Calculations on LiP₇ in I4₁/acd with r2SCAN yield a cell volume (Z = 16) of 2742 Å³.
Calculations on Th₃PtCd₅ in P6̄2m with r2SCAN yield a cell volume of 225.1 Å³, a number of formula units Z of 1 and a volume per atom of 25.01 Å³.
Calculations on TiSi2O6 in C2 with MACE-MPA-0 (machine-learned potential) yield a unit cell volume (Z = 2) of 274.0 Å³.
Calculations on In₄TeSe₅ in P1 with r2SCAN+rVV10 yield a volume of the conventional unit cell of 302.7 Å³, a number of formula units Z of 1 and a volume per atom of 30.27 Å³.
With PBEsol, we obtain for Ba₂RuTaO₆ in P4/mmm a unit cell volume of 132.3 Å³ and a number of atoms in the cell of 10.
Calculations on delta-dinickel silicide with r2SCAN yield a cell volume (12 atoms) of 127.8 Å³.
With MACE-MPA-0 (machine-learned potential), we obtain for double perovskite Ba₂CoMoO₆ a volume of the unit cell of 560.5 Å³ and a number of formula units Z of 4.
With PET-OMat-S (machine-learned potential), we obtain for Zr₂Si₃Ge in C2 a volume of the conventional unit cell of 205.9 Å³ and a number of formula units Z of 2.
With EAM (force field), we obtain for Fe₂PtPdNi₄ in Pmmm a cell volume V of 95.42 Å³ and a number of atoms in the cell of 8.
Calculations on SrAgBi in P6₃mc with vdW-DF-cx+U yield a unit cell volume of 170.4 Å³ and a number of atoms in the cell of 6.
With r2SCAN, we obtain for Na3MnCr3S8 in R-3m a unit cell volume (hexagonal axes, 45 atoms) of 842.9 Å³.
Calculations on Pt₈Sb in C2/m with PBEsol yield a volume of the conventional unit cell (18 atoms) of 279.7 Å³.
Calculations on Rb3MnCl6 in P21/c with r2SCAN+U+rVV10 yield a unit cell volume (20 atoms) of 606.0 Å³.
Calculations on CsRbCaBr₄ in I4mm with r2SCAN+rVV10 yield a unit-cell volume (14 atoms) of 548.8 Å³.
Calculations on Ni₂Mo₃O₈ in P6₃mc with MS2 yield a unit-cell volume of 280.8 Å³ and a number of atoms in the cell of 26.
With r2SCAN, we obtain for Ti₃VC₂Sb₂ in P3m1 a volume of the unit cell (8 atoms) of 116.3 Å³.
Calculations on TiZrMo4N6 in P3m1 with MACE-MPA-0 (machine-learned potential) yield a conventional cell volume of 124.8 Å³ and a number of formula units Z of 1.
With r2SCAN, we obtain for SrIr₂Si₂ in I4/mmm a volume of the unit cell of 178.3 Å³, a number of atoms in the cell of 10 and a volume per atom of 17.83 Å³.
With r2SCAN, we obtain for CaGdSc₄O₈ in Pmn2₁ a conventional cell volume (28 atoms) of 331.2 Å³ and a volume per atom of 11.83 Å³.
With r2SCAN+rVV10, we obtain for C₁₆H₁₃BrN₂O₄S in P1̄ a volume of the conventional unit cell (74 atoms) of 757.8 Å³ and a volume per atom of 10.24 Å³.
Calculations on Cd2SO in Pmc21 with PET-MAD-S 1.6 (machine-learned potential) yield a cell volume V (8 atoms) of 161.0 Å³.
With PET-OMat-S (machine-learned potential), we obtain for GePb₂Te₃ in P3̄m1 a volume of the conventional unit cell of 194.9 Å³, a number of atoms in the cell of 6 and a volume per atom of 32.49 Å³.
With r2SCAN, we obtain for GaSbO2 in P63/mmc a conventional cell volume of 108.7 Å³ and a number of atoms in the cell of 8.
Calculations on pyrite-type platinum diantimonide in Pa3̄ with HSE06 yield a unit cell volume of 269.0 Å³ and a number of atoms in the cell of 12.